compound  symmetry  method  result
Au1 Ga1 La1 Ni1  R3m, No. 160  r2SCAN+rVV10  unit cell volume (hexagonal axes, 12 atoms) 241.9 Å³; volume per atom 20.16 Å³
Bi2 O5 Rb2  P1, No. 1  r2SCAN  unit cell volume (9 atoms) 187.3 Å³
Ga1 In5 Ir4 Pd2  I4/mmm, No. 139  PBEsol  unit cell volume 390.5 Å³; number of atoms in the cell 24
Ag4 Ba1 Mg2 Si2  P4/mmm, No. 123  r2SCAN  unit cell volume 180.5 Å³; number of atoms in the cell 9; volume per atom 20.06 Å³